r2SCAN predicts that Al4PbO7 (Pmn21, No. 31) has an electron density of states mass of 0.65 m_e, an effective density of conduction states at 300 K of 1.3e+19 per cm³, a distance to the next conduction band of 0.65 eV, a hole mass of 2.9 m_e, a hole density of states mass of 2.8 m_e and an effective density of valence states at 300 K of 1.1e+20 per cm³.

r²SCAN+rVV10 predicts that HgLi2Cl4 (P-42m, No. 111) has an electron density of states mass of 0.44 m_e, an effective density of conduction states at 300 K of 7.3e+18 per cm³, a distance to the next conduction band of 3.47 eV, a hole mass of 2.3 m_e, a hole density of states mass of 5.9 m_e and an effective density of valence states at 300 K of 3.6e+20 per cm³.

r²SCAN+rVV10 predicts that Ca2Ba2As2O (I4/mmm, No. 139) has an electron density of states mass of 0.33 m_e, an effective density of conduction states at 300 K of 4.7e+18 per cm³, a distance to the next conduction band of 1.16 eV, a hole mass of 0.34 m_e, a hole density of states mass of 0.80 m_e and an effective density of valence states at 300 K of 1.8e+19 per cm³.

r²SCAN+rVV10 gives PaPm2Rb2S6 (C2/m, No. 12) an electron density of states mass of 1.1 m_e, an effective density of conduction states at 300 K of 3e+19 per cm³, a distance to the next conduction band of its spin of 0.07 eV, a distance to the conduction bottom of the other spin of 0.08 eV, a hole mass of 30 m_e and a hole density of states mass of 8.9 m_e.

r²SCAN+U+rVV10 predicts that CoHgBr4 (P-42c, No. 112) has an electron density of states mass of 0.19 m_e, an effective density of conduction states at 300 K of 2.1e+18 per cm³, a distance to the next conduction band of its spin of 0.75 eV, a distance to the conduction bottom of the other spin of 0.10 eV, a hole mass of 1.6 m_e and a hole density of states mass of 1.1 m_e.

r2SCAN gives CaGa2SiO6 (C2/c) an electron density of states mass of 0.43 m_e, an effective density of conduction states at 300 K of 7.2e+18 per cm³, a distance to the next conduction band of 1.92 eV, a hole mass of 2.9 m_e, a hole density of states mass of 2.9 m_e and an effective density of valence states at 300 K of 1.3e+20 per cm³.

r²SCAN+rVV10 predicts that LaK2CsBr6 (R3, No. 146) has an electron density of states mass of 40 m_e, an effective density of conduction states at 300 K of 6.4e+21 per cm³, a distance to the next conduction band of 0.04 eV, a hole mass of 16 m_e, a hole density of states mass of 19 m_e and an effective density of valence states at 300 K of 2.1e+21 per cm³.

r2SCAN gives ZrLa2CaO6 (R3, No. 146) an electron density of states mass of 16 m_e, an effective density of conduction states at 300 K of 1.6e+21 per cm³, a distance to the next conduction band of 0.12 eV, a hole mass of 3.5 m_e, a hole density of states mass of 12 m_e and an effective density of valence states at 300 K of 1.1e+21 per cm³.

r²SCAN+U gives Fe2Ca3Si4O14 (C2/c, No. 15) an electron density of states mass of 22 m_e, an effective density of conduction states at 300 K of 2.6e+21 per cm³, a distance to the next conduction band of its spin of 0.00 eV, a distance to the conduction bottom of the other spin of 0.07 eV, a hole mass of 3.5 m_e and a hole density of states mass of 3.1 m_e.

r2SCAN predicts that SnSmF7 (P21/c, No. 14) has an electron density of states mass of 0.82 m_e, an effective density of conduction states at 300 K of 1.9e+19 per cm³, a distance to the next conduction band of 0.56 eV, a hole mass of 27 m_e, a hole density of states mass of 19 m_e and an effective density of valence states at 300 K of 2e+21 per cm³.

r2SCAN predicts that SnHgMgS4 (Imma, No. 74) has an electron density of states mass of 0.13 m_e, an effective density of conduction states at 300 K of 1.2e+18 per cm³, a distance to the next conduction band of 0.63 eV, a hole mass of 0.84 m_e, a hole density of states mass of 3.6 m_e and an effective density of valence states at 300 K of 1.7e+20 per cm³.

r²SCAN+rVV10 gives C4H8N2O4 (Pbca, No. 61) an electron density of states mass of 3.1 m_e, an effective density of conduction states at 300 K of 1.4e+20 per cm³, a distance to the next conduction band of 0.00 eV, a hole mass of 3.3 m_e, a hole density of states mass of 3.6 m_e and an effective density of valence states at 300 K of 1.7e+20 per cm³.

r2SCAN predicts that TcCdAc2O6 (C2/m, No. 12) has an electron density of states mass of 2.4 m_e, an effective density of conduction states at 300 K of 9.4e+19 per cm³, a distance to the next conduction band of its spin of 0.06 eV, a hole mass of 5.3 m_e, a hole density of states mass of 9.8 m_e and an effective density of valence states at 300 K of 7.7e+20 per cm³.

r2SCAN predicts that BiGa2Al(BO3)4 (C2) has an electron density of states mass of 1.7 m_e, an effective density of conduction states at 300 K of 5.6e+19 per cm³, a distance to the next conduction band of 0.62 eV, a hole mass of 2.0 m_e, a hole density of states mass of 3.3 m_e and an effective density of valence states at 300 K of 1.5e+20 per cm³.

r2SCAN predicts that IrSbP (P21/c, No. 14) has an electron density of states mass of 2.4 m_e, an effective density of conduction states at 300 K of 9.4e+19 per cm³, a distance to the next conduction band of 0.00 eV, a hole mass of 0.40 m_e, a hole density of states mass of 1.7 m_e and an effective density of valence states at 300 K of 5.4e+19 per cm³.

r2SCAN predicts that Np3NiO10 (P-1, No. 2) has an electron density of states mass of 13 m_e, an effective density of conduction states at 300 K of 1.2e+21 per cm³, a distance to the next conduction band of its spin of 0.00 eV, a hole density of states mass of 22 m_e, an effective density of valence states at 300 K of 2.6e+21 per cm³ and a distance to the next valence band of its spin of 0.03 eV.

r2SCAN predicts that LuBa2SbO6 (Fm-3m, No. 225) has an electron density of states mass of 0.37 m_e, an effective density of conduction states at 300 K of 5.7e+18 per cm³, a distance to the next conduction band of 0.94 eV, a hole mass of 2.7 m_e, a hole density of states mass of 9.0 m_e and an effective density of valence states at 300 K of 6.8e+20 per cm³.

r2SCAN gives RhIn2K3O6 (C2/m, No. 12) an electron density of states mass of 0.43 m_e, an effective density of conduction states at 300 K of 7e+18 per cm³, a distance to the next conduction band of 0.51 eV, a hole mass of 6.8 m_e, a hole density of states mass of 9.7 m_e and an effective density of valence states at 300 K of 7.6e+20 per cm³.

r²SCAN+rVV10 predicts that PuRb2CsCl8 (P2/m, No. 10) has an electron density of states mass of 12 m_e, an effective density of conduction states at 300 K of 1.1e+21 per cm³, a distance to the next conduction band of its spin of 0.50 eV, a hole density of states mass of 13 m_e, an effective density of valence states at 300 K of 1.1e+21 per cm³ and a distance to the next valence band of its spin of 0.17 eV.

r²SCAN+rVV10 gives C11H10O4 (P-1, No. 2) an electron density of states mass of 11 m_e, an effective density of conduction states at 300 K of 9.3e+20 per cm³, a distance to the next conduction band of 0.09 eV, a hole mass of 10 m_e, a hole density of states mass of 7.8 m_e and an effective density of valence states at 300 K of 5.5e+20 per cm³.

r2SCAN gives Cu4BaSeS2 (P4/mmm, No. 123) an electron density of states mass of 0.78 m_e, an effective density of conduction states at 300 K of 1.7e+19 per cm³, a distance to the next conduction band of 0.69 eV, a hole mass of 0.99 m_e, a hole density of states mass of 4.3 m_e and an effective density of valence states at 300 K of 2.2e+20 per cm³.

r2SCAN predicts that W2GdLiO8 (P2/c, No. 13) has an electron density of states mass of 6.4 m_e, an effective density of conduction states at 300 K of 4e+20 per cm³, a distance to the next conduction band of its spin of 0.02 eV, a hole mass of 3.7 m_e, a hole density of states mass of 4.6 m_e and an effective density of valence states at 300 K of 2.5e+20 per cm³.

r²SCAN+rVV10 predicts that C11H15NO (P-1, No. 2) has an electron density of states mass of 2.9 m_e, an effective density of conduction states at 300 K of 1.3e+20 per cm³, a distance to the next conduction band of 0.05 eV, a hole mass of 9.7 m_e, a hole density of states mass of 8.9 m_e and an effective density of valence states at 300 K of 6.7e+20 per cm³.

r²SCAN+rVV10 predicts that C12H18MoS6 (P-1, No. 2) has an electron density of states mass of 4.3 m_e, an effective density of conduction states at 300 K of 2.2e+20 per cm³, a distance to the next conduction band of 0.00 eV, a hole mass of 18 m_e, a hole density of states mass of 11 m_e and an effective density of valence states at 300 K of 8.8e+20 per cm³.